r2SCAN gives Ag2AlTe4Zn (I-4, No. 82) a density of states within about 0.4 eV of the Fermi level of 0.517 states/eV per atom. r2SCAN predicts that the (110) Ba2O4Th surface (Pbam, No. 55) has a surface ionization energy of 3.0 eV.